DFT results

| formula | symmetry | method | volume of the unit cell [Å³] | number of atoms in the cell | volume per atom [Å³] |
|---|---|---|---|---|---|
| Sc4CNO2 | I4/mmm | PBEsol | 179.3 | 16 | 11.21 |